First-principles data

compound	symmetry	system	method	result
MgPd$_2$Al	No. 123	-	r2SCAN	mean Bader charge (Mg) 1.61 e; mean Bader charge (Pd) -1.59 e; mean Bader charge (Al) 1.58 e
ZrAgB	P-3m1	-	r2SCAN	plasma frequency 2.79 eV; rms Fermi velocity 3.41 ×10⁵ m/s; resistivity times mean free path 24.0 ×10⁻¹⁶ Ω m²; lowest plasma frequency 2.15 eV; highest plasma frequency 3.06 eV; resistivity times mean free path along best axis 20.3 ×10⁻¹⁶ Ω m²
SmSF	P4/nmm	electrons	HSE06	Seebeck coefficient at 900 K (doping 1e+18 per cm³) -524 μV/K; Seebeck coefficient at 900 K (doping 1e+19 per cm³) -327 μV/K; Seebeck coefficient at 900 K (doping 1e+20 per cm³) -147 μV/K
δ′-SrSiO3	P21/c	Mo on Si's site	r2SCAN, against HSE06's band edges	defect's donor level, below the conduction-band bottom 2.61 eV; defect's acceptor level, above the valence-band top 4.66 eV; defect's deepest level, from the nearer band edge 2.61 eV
Pm-3m TbHg(110) on Fm-3m NbC(100)	-	-	r2SCAN+rVV10	work of separation 2.21 J/m²; shortest distance across 2.42 Å; contact potential -0.07 eV
Zr$_3$Zn$_5$	No. 38	-	r2SCAN	permittivity at 633 nm (ε1) -1.3; permittivity at 633 nm (ε2) 23
RuBr$_4$F$_6$	No. 14	-	r2SCAN+rVV10	calculated least direct gap 0.47 eV
MgCdHg2Se4	I-42m	+0.8% uniaxial strain along [100]	evGW0@r2SCAN	calculated band gap 0.98 eV